According to r2SCAN, Ni$_{5}$V (Cmmm, orthorhombic) has an elastic modulus c$_{11}$ of 308 GPa, an elastic modulus c$_{12}$ of 206 GPa, an elastic modulus c$_{13}$ of 195 GPa, an elastic modulus c$_{22}$ of 282 GPa, an elastic modulus c$_{23}$ of 190 GPa and an elastic modulus c$_{33}$ of 311 GPa.